DFT results

crystal & symmetry & functional & vibrational contribution to the entropy at 50 K [J/(mol K)] & vibrational contribution to the entropy at 100 K [J/(mol K)] & vibrational contribution to the entropy at 200 K [J/(mol K)] & vibrational contribution to the entropy at 298 K [J/(mol K)] & vibrational contribution to the entropy at 600 K [J/(mol K)] & vibrational contribution to the entropy at 1000 K [J/(mol K)] \\
\hline
Ag2SrSiSe3S & P1, No. 1 & r²SCAN+rVV10 & 61.6 & 139.2 & 248.0 & 320.0 & 454.4 & 555.2 \\